With r2SCAN meta-GGA, we obtain for Ni₅Cu₃Be₄ZnAl (P4mm) a unit-cell volume (Z = 1) of 140.7 Å³ and a volume per atom of 10.05 Å³.
With PET-OMat-S (machine-learned potential), we obtain for HfIrSi₂ (Pmn2₁) a volume of the conventional unit cell (8 atoms) of 122.4 Å³.
With HISS, we obtain for CoCu2Al4 (C2/m) a cell volume of 186.9 Å³, a number of formula units Z of 2 and a volume per atom of 13.35 Å³.
With DFT-LDA, we obtain for Rb₂TeS₂ (Cmc2₁) a cell volume (20 atoms) of 584.2 Å³.
With r2SCAN meta-GGA, we obtain for Sc₃AlSi₂ (Immm) a unit cell volume (12 atoms) of 225.1 Å³.
With HSE06+D3, we obtain for HfPt₂SSe₅ (Cm) a cell volume V (Z = 2) of 404.2 Å³.
Calculations on SnO (tin monoxide) (Pmn2₁) with r²SCAN+rVV10 yield a cell volume (Z = 2) of 75.56 Å³ and a volume per atom of 18.89 Å³.
With MACE-MPA-0 (machine-learned potential), we obtain for CdSO₄ (cadmium sulfate) (I4̄) a unit cell volume of 227.8 Å³ and a number of atoms in the cell of 12.
Calculations on CNCl (cyanogen chloride) (Pmmn) with rev-vdW-DF2 yield a cell volume V (6 atoms) of 119.0 Å³ and a volume per atom of 19.84 Å³.
Calculations on V4SnC2Sb (P-6m2) with r2SCAN meta-GGA yield a cell volume of 108.6 Å³ and a number of formula units Z of 1.
With r2SCAN meta-GGA, we obtain for Ti2Ge3Si (Pmma) a unit-cell volume (12 atoms) of 187.4 Å³ and a volume per atom of 15.62 Å³.
With GGA-PBE, we obtain for TiTa2Ge2Si4 (C2) a unit-cell volume of 272.0 Å³ and a number of atoms in the cell of 18.
With HSE06 hybrid DFT, we obtain for Ca₂Ag₂MnNi₇ (Pm) (remark: doubtful) a volume of the unit cell (12 atoms) of 187.1 Å³.
Calculations on Co₈Ni (I4/mmm) with EAM (force field) yield a cell volume (Z = 2) of 200.5 Å³.
Calculations on Sr3Ga3Ge2TaO14 (P321) with HSE06 hybrid DFT yield a cell volume V of 313.9 Å³ and a number of formula units Z of 1.
Calculations on SrMnSeO₆ (P312) with r²SCAN+U yield a unit-cell volume (9 atoms) of 113.0 Å³ and a volume per atom of 12.55 Å³.
With r²SCANh, we obtain for Sr₁₆Rh₈Ta₇AsO₄₈ (I4/m) a unit cell volume (160 atoms) of 1970 Å³.
Calculations on NbSiP (P4/nmm) with BLYP yield a unit cell volume of 97.29 Å³, a number of formula units Z of 2 and a volume per atom of 16.22 Å³.
Calculations on RbRuF6 (R-3m) with HSE06 hybrid DFT yield a unit cell volume (hexagonal axes, Z = 3) of 411.1 Å³.
Calculations on Ba2PtAuAs2 (P-6m2) with PET-MAD-S 1.6 (machine-learned potential) yield a volume of the conventional unit cell of 160.3 Å³ and a number of formula units Z of 1.
Calculations on ReMn₂H₆ (Fm3̄m) with r²SCAN+rVV10 yield a volume of the conventional unit cell of 277.9 Å³ and a number of formula units Z of 4.
Calculations on CaSc₂Ga₃ (P4/mmm) with r2SCAN meta-GGA yield a cell volume of 121.9 Å³ and a number of formula units Z of 1.
Calculations on Y₂O₃ (yttrium oxide) (P2₁/m) with DFT-LDA yield a cell volume (Z = 4) of 260.6 Å³.
Calculations on Be3BN3 (P63/m) with r2SCAN meta-GGA yield a unit cell volume (14 atoms) of 112.8 Å³.
With r2SCAN meta-GGA, we obtain for ScPd6Ga (Cmmm) a unit-cell volume of 243.2 Å³ and a number of formula units Z of 2.
Calculations on V₃₆CrRh₁₇C₁₈ (P6̄m2) with r2SCAN meta-GGA yield a conventional cell volume (Z = 1) of 818.6 Å³.
With r2SCAN meta-GGA, we obtain for Y₈AlSb₃Te₄ (R3̄m) a cell volume (hexagonal axes) of 1422 Å³ and a number of atoms in the cell of 48.
With r²SCAN+rVV10, we obtain for As2S3 (C2) a cell volume V (20 atoms) of 478.4 Å³.
Calculations on SrAs2 (Pnma) with r²SCAN+rVV10 yield a volume of the conventional unit cell of 306.6 Å³ and a number of formula units Z of 4.
With GGA-PBE, we obtain for Ruddlesden–Popper Sr3Ti2O7 (I4/mmm) a cell volume V of 316.6 Å³ and a number of atoms in the cell of 24.
With SevenNet-0 (machine-learned potential), we obtain for Pb₄Sb₂O (I4mm) (remark: doubtful: it relaxed to a cell whose proportions differ from the given one's by over 8%) a volume of the unit cell (14 atoms) of 411.2 Å³ and a volume per atom of 29.37 Å³.
Calculations on Hg2MgTe3 (Imm2) with PET-OMAD-S (machine-learned potential) yield a unit-cell volume of 410.0 Å³, a number of formula units Z of 2 and a volume per atom of 34.17 Å³.